r2SCAN+rVV10 predicts that hexagonal GaSSc2 (space group P6_3/mmc, No. 194) has a total spin moment of 0.00 μB per formula unit.
r2SCAN+U predicts that orthorhombic Cr3LaO6 (space group Cmcm, No. 63) has a net magnetic moment of 0.00 μB per formula unit.
r2SCAN predicts that Rb2Ir2PtGe3 (space group Pmmn) has a net magnetic moment of 0.00 μB per formula unit.
PBE0 gives hematite (iron(III) oxide) (remark: in its own antiferromagnetic order) a magnetic moment per formula unit of 0.00 μB.
optB88-vdW gives orthorhombic FI3K2V (space group Immm, No. 71) (remark: another spin order may be lower) a total magnetic moment of 3.00 μB per formula unit.
r2SCAN predicts that tetragonal AlGa2P3 (space group I-4m2, No. 119) has a total magnetic moment of 0.00 μB/formula unit.
PBEsol predicts that cubic Cu2O4Zn (space group Fd-3m, No. 227) has a total magnetic moment of 3.37 μB per formula unit.
r2SCAN+rVV10 predicts that triclinic Cr2S5Sn2 (space group P1, No. 1) (remark: the magnetic order is undecided) has a net moment of 6.00 μB/formula unit.